Calculated properties

At the r²SCAN level, SrTi(AsO4)2 (C2/m) shows an O 2p orbital occupancy per atom of 5.0 and an oxygen 2p band centre (filled states only, valence band top at zero) of -2.30 eV.
At the r²SCAN level, the rock salt YS (100) surface shows an electron work function of 2.25 eV.
According to r²SCAN, lithium neodymium thulium selenide (Li3NdTm2Se6) (C2/m) has an energy separation between the two highest valence bands of 0.03 eV.
According to r2SCAN+rVV10, C8H10K2N2Zn (C2/c) (remark: without LO-TO splitting) has a top zone-centre optical mode of 3529 cm⁻¹.
At the r²SCAN level, intermetallic YTi (Pbcm) shows an average QTAIM atomic volume of Y of 24.2 Å^3 and an average QTAIM atomic volume of Ti of 27.2 Å^3.
At the r²SCAN level, apatite-type Ba5Os3O15Cl shows a phonon contribution to the Helmholtz free energy (T = 50 K) of 59 meV atom⁻¹, a phonon contribution to the Helmholtz free energy (T = 100 K) of 55 meV atom⁻¹, a phonon contribution to the Helmholtz free energy (T = 200 K) of 40 meV atom⁻¹, a phonon contribution to the Helmholtz free energy (T = 298 K) of 16 meV atom⁻¹, a phonon contribution to the Helmholtz free energy (T = 600 K) of -93 meV atom⁻¹ and a phonon contribution to the Helmholtz free energy (T = 1000 K) of -294 meV atom⁻¹.
According to r2SCAN+U, BaFeO4 (Pnma) has a VB1–VB2 splitting in the spin channel of the VBM of 0.00 eV.
According to r2SCAN+rVV10, the LaGa2(10-12) [P6/mmm]/YB2(11-20) [P6/mmm] interface has a separation work of 2.15 J m-2, a shortest nearest-neighbor distance across the interface of 2.01 Å and a contact potential difference of 0.999 eV.
At the r²SCAN level, Nb2CP MAX phase shows a superconducting gap Δ of 0.21 meV, a relative width of the superconducting gap distribution of 48 %, a London length λL of 46 nm, a coherence length of 440 nm, a γ (with electron-phonon mass enhancement) of 4.6 mJ/(K² mol of formula units) and a Fermi-level density of states g(EF) summed over spin of 0.33 per eV per atom.
At the SCAN level, calcium niobium germanide (CaNbGe) (I4/mmm) shows a DOS within ~0.4 eV of EF of 0.570 states/eV per atom.
According to r2SCAN shifted to the HSE06 gap, Ba3AlHO4 (Pnma) has a refractive index for 589 nm light polarised parallel to the a-axis of 1.92, a refractive index for 589 nm light polarised parallel to the b-axis of 1.93 and a RI at 589 nm (along c) of 1.91.
At the r²SCAN level, intermetallic TaVIrPt (Pmmm) shows an ε″ (interband, 3 eV) of 23 and an ε″ (interband, 5 eV) of 13.
At the r²SCAN level, indium niobium fluoride (InNbF6) (R-3m) shows an absolute value of the nuclear quadrupole coupling constant of niobium of 14.7 MHz, a highest nuclear quadrupole resonance frequency of niobium of 2.45 MHz, an electric field gradient Vzz at F of 3.52 ×10²¹ V/m² and a η of the EFG at F of 0.45.
According to r2SCAN with HSE06 band edges, a Se monovacancy (V_Se) in La3AgSiSe7 (P6_3) (6c position, (x, y, z) = (0.11, 0.59, 0.72)) (remark: further charges may be stable) has a trap level Et − Ev (2+/0) of 1.11 eV and a trap depth Ec − Et (2+/0) of 1.25 eV.
According to r2SCAN+U, zinc manganese oxide (ZnMn3O6) (P2_1/c) has an effective electron mass in the a direction of 2.8 m_e, an effective electron mass along c* of 4.2 m_e and a me* along b of 5.1 m_e.
At the r2SCAN+U level, nickel rhodium fluoride (NiRhF6) (R-3) shows an average spin moment per Ni atom including induced moments of 2 μ_B and an average spin moment per Rh atom including induced moments of 1 μ_B.
At the r2SCAN+rVV10 level, the (001) facet of cesium rubidium platinum germanide (CsRbPtGe2) (P-1) shows an electron work function of 1.52 eV.
At the r²SCAN level, indium hafnium fluoride (In3HfF9) (Cc) shows a formation energy of -2.94 eV/atom.
According to r²SCAN, intermetallic Hf2Ag5Au3 (Amm2) has a crystallographic density Dx of 13.59 g/cc, a nearest-neighbor distance averaged over all atoms of 2.848 Å, a cell length a of 5.000 Å, a b of 4.998 Å, a c of 14.55 Å and a mean nearest-neighbour (NN) distance of gold for a coordination number of 10 of 2.893 Å.
According to r2SCAN with HSE06 band edges, F on Se's site in Cu3NbSe2S2 (Cmm2) (in the growth that favours it most) has a defect formation energy at mid-gap of 1.92 eV.
According to r²SCAN, manganese iron sulfide (Mn2FeS3) (P4/nmm) has a bulk modulus B of 63 GPa.
At the HSE06 + SOC level, mobile electrons in BaSrMgWO6 (F-43m) shows a Seebeck coefficient (1e+18 cm⁻³ doping, 900 K) of -793 uV/K, a Seebeck coefficient (1e+19 cm⁻³ doping, 900 K) of -594 uV/K, a Seebeck coefficient (1e+20 cm⁻³ doping, 900 K) of -396 uV/K and a Seebeck coefficient (1e+21 cm⁻³ doping, 900 K) of -201 uV/K.
At the r2SCAN+rVV10 level, CsTbZnTeSe2 (Cmcm) shows a formation energy of -1.53 eV/atom.
At the vdW-DF-C09 level, vanadium platinum silicide (VPt4Si5) (P3m1) shows a DOS within ~0.2 eV of EF of 0.385 states/eV per atom.
According to r²SCAN, copper hafnium selenide (Cu3HfSe4) (P-43m) has an electronic density of states at the Fermi level N(EF) of 0.96 per eV per atom.
According to HSE06 + SOC, mobile electrons in Al2GeTe (I-42d) has a Seebeck coefficient (1e+18 cm⁻³ doping, 900 K) of -635 uV/K, a Seebeck coefficient (1e+19 cm⁻³ doping, 900 K) of -438 uV/K, a Seebeck coefficient (1e+20 cm⁻³ doping, 900 K) of -247 uV/K and a Seebeck coefficient (1e+21 cm⁻³ doping, 900 K) of -105 uV/K.
According to r2SCAN+rVV10, La2Nd2H (P4/mmm) (remark: 4f levels left out) has a theoretical bandgap energy of 0.00 eV.
According to r2SCAN with HSE06 band edges, a substitutional Zr impurity at the Sc site (Zr_Sc) in B-type Sc2O3 (4i position, fractional coordinates 0.14, 0, 0.49) (remark: further charges may be stable) has a trap depth Ec − Et (1+/0) of 0.67 eV.
At the r²SCAN level, NaCaSiO3(OH) (P2_1) (at a temperature of 300 K) shows a κph of 2.9 W m-1 K-1, an isotopically pure lattice thermal conductivity of 2.9 W m-1 K-1, a lattice thermal conductivity at a grain size of 100 nm of 2.4 W m-1 K-1, a phonon thermal diffusivity of 1.2 mm²/s and a CV/V of 2.33 MJ/(m³ K).
At the r²SCAN level, BaMgAu5Si2 (P4/mmm) shows a formation energy of -0.42 eV/atom.
At the r²SCAN level, yttrium iridium boride (YIr2B2) (Fddd) shows a CIELAB lightness L* of 67, a color coordinate a* of -1, a b* value of -6 and a CIE 1976 a,b chroma of 6.
At the r²SCAN level, UNi2Ru (P4/mmm) shows a Ni–Ni nearest-neighbor distance of 2.67 Å and a shortest U–Ru bond length of 2.67 Å.